DFT results

According to r²SCAN+rVV10, an Ag2SiO3 (011)/CoF2 (100) stack, lattice match 2 has an interface separation energy of 0.916 J m-2, a shortest film–substrate distance of 1.99 angstrom and an interface dipole of -0.536 eV.
According to GGA-PBEsol, ScZnCoGa (F-43m) has a wavenumber of the lowest-lying optical phonon at the Brillouin zone centre (negative if imaginary) of 104.2 cm⁻¹, a λ_ep of 0.639 and a 300 K electron mean free path of 2.526 nm.
According to r²SCAN, ordered Ba0.5Sr1.5Sn (Pmc21) has an E above hull of 4 meV/atom, an E_coh per atom of 3.09 eV per atom, a crystal density of 4.41 g/cm³ and a spin-orbit-corrected formation energy per atom of -0.770 eV per atom.
According to r²SCAN+U, OTi (Cm) has a net magnetization of 0.22 T and a spin polarization at E_F of -9 %.